{"formula": "Sc2PtGe2", "sg": "P4/mbm", "xc": "DFT (r2SCAN)", "energy above hull (E_hull) [meV/atom]": 32, "cohesive energy per atom [eV atom⁻¹]": 5.31, "total DOS at the Fermi energy [per eV per atom]": 0.40, "unenhanced Sommerfeld coefficient γ [mJ/(mol K²)]": 4.70, "ρ [g cm⁻³]": 8.09, "formation energy with SOC [eV atom⁻¹]": -1.008}
{"formula": "CoSbS (cobalt sulfoantimonide)", "sg": "Pmn21", "case": "constrained to the CoAsS lattice", "xc": "PBEsol+DMFT", "electronic specific heat coefficient [mJ/(mol K²)]": 0.291}